Computed values

compound & symmetry & case & method & result \\
\hline
SrZnO2 & P3121 & (10-10) surface, 6.5 Å film & MACE-MPA-0+D3(BJ) (machine-learned potential) & γ$_{surf}$ 1.2 J/m² \\
Ag$_3$ScZrTe$_5$ & No. 11 & - & r²SCAN+rVV10 & ρ 6.84 g/cm³; energy above the convex hull of competing phases 52 meV per atom; cohesive energy 3.88 eV/atom; total density of states (TDOS) at E$_F$ 0.20 per eV per atom \\
CaZnOSe & P63mc & - & r²SCAN & mean atoms-in-molecules (AIM) charge on Ca 1.57 e; mean atoms-in-molecules (AIM) charge on Zn 0.92 e; mean atoms-in-molecules (AIM) charge on O -1.42 e; mean atoms-in-molecules (AIM) charge on Se -1.07 e \\
BaZr3N4 & P63/mmc & - & r²SCAN & single-crystal elastic constant C11 380 GPa; single-crystal elastic constant C12 105 GPa; single-crystal elastic constant C13 99.0 GPa; single-crystal elastic constant C33 348 GPa; single-crystal elastic constant C44 109 GPa \\